Computed values

Crystal & Symmetry & Case & Theory & Remark & Highest stable charge [e] \\
\hline
4H-SiC & P63mc & Si on C's site next to interstitial C & HSE06 hybrid DFT & Si_C–C_i(+4) has rearranged away from the named sites; Si_C–C_i(+4) may not be converged; shallow levels aren't counted & 4 \\
beta-Ga2O3 & C2/m & Be on Ga's site next to Li on Ga's site & HSE06 hybrid DFT & the host may rearrange around Be_Ga–Li_Ga(+2); shallow levels aren't counted & 2 \\